{"formula": "trigonal MgI2(0001)/cubic SrO(100) junction", "xc": "r2SCAN+rVV10", "work of separation [J/m²]": 0.252, "shortest distance across [Å]": 3.57, "interface dipole [eV]": -0.147}
{"formula": "cubic RhSi(111)/hexagonal ScAl3C3(0001) junction", "xc": "r2SCAN+rVV10", "shortest distance across [Å]": 1.86, "interface dipole [eV]": 2.66}